DFT results

r2SCAN with HSE06 band edges gives a vacancy on the selenium sublattice (V_Se) in Cu₂MgS₃SeSi [Cm, No. 8] a PL band width W(300 K) for electron capture by the +2 state of 0.38 eV.
r2SCAN with HSE06 band edges predicts that O on P's site in InAl2P3 [Cc] (site 4a at 0.14 0.09 0.39) (remark: further charges may be stable) has an emission FWHM at room temperature for hole capture in charge state -1 of 0.37 eV.